Simulation summary

AgVI3 (space group R-3) by HSE06 hybrid DFT → largest unsigned sphere-projected magnetic moment among vanadium sites 2.71 Bohr magnetons
CdMn2Br6 (space group C2/m) by HSE06 hybrid DFT → largest unsigned sphere-projected magnetic moment among manganese sites 4.57 Bohr magnetons
NaFeO3 (space group R-3) by HSE06 hybrid DFT → largest unsigned sphere-projected magnetic moment among iron sites 2.69 Bohr magnetons
RbLiVCl6 (space group P312) by HSE06 hybrid DFT → largest unsigned sphere-projected magnetic moment among vanadium sites 0.96 Bohr magnetons
Y14Ge4O29F5 (space group P1) by HSE06 hybrid DFT → largest unsigned sphere-projected magnetic moment among oxygen sites 0.83 Bohr magnetons
K2AgMnBr6 (space group C2/m) by HSE06 hybrid DFT → largest unsigned sphere-projected magnetic moment among manganese sites 4.29 Bohr magnetons, largest unsigned sphere-projected magnetic moment among silver sites 0.15 Bohr magnetons
C12H32CuF2N4O4 (space group P-1) by HSE06 hybrid DFT → largest unsigned sphere-projected magnetic moment among copper sites 0.65 Bohr magnetons
BaMnCl4 (space group I4_1/amd) by HSE06 hybrid DFT → largest unsigned sphere-projected magnetic moment among manganese sites 4.34 Bohr magnetons
CaTiTa(PO4)3 (space group R3c) by HSE06 hybrid DFT → largest unsigned sphere-projected magnetic moment among titanium sites 0.70 Bohr magnetons, largest unsigned sphere-projected magnetic moment among tantalum sites 0.40 Bohr magnetons
Ag6CuF8 (space group C2/m) by HSE06 hybrid DFT → largest unsigned sphere-projected magnetic moment among copper sites 0.81 Bohr magnetons
Cs3LiCd2F9 (space group P-3m1) by HSE06 hybrid DFT → largest unsigned sphere-projected magnetic moment among fluorine sites 0.11 Bohr magnetons
MgCo4P12O36 (space group P1) by HSE06 hybrid DFT → largest unsigned sphere-projected magnetic moment among cobalt sites 3.21 Bohr magnetons
Mn(VO)2(PO4)2 (space group P2_1/c) by HSE06 hybrid DFT → largest unsigned sphere-projected magnetic moment among manganese sites 4.18 Bohr magnetons, largest unsigned sphere-projected magnetic moment among vanadium sites 0.78 Bohr magnetons
Ag2ZnNiF6 (space group P-1) by HSE06 hybrid DFT → largest unsigned sphere-projected magnetic moment among nickel sites 1.76 Bohr magnetons
BaVOF4 (space group Fdd2) by HSE06 hybrid DFT → largest unsigned sphere-projected magnetic moment among vanadium sites 0.72 Bohr magnetons, largest unsigned sphere-projected magnetic moment among oxygen sites 0.10 Bohr magnetons
ordered NiTeBr0.5Cl0.5 (space group Pmm2) by HSE06 hybrid DFT → largest unsigned sphere-projected magnetic moment among nickel sites 1.22 Bohr magnetons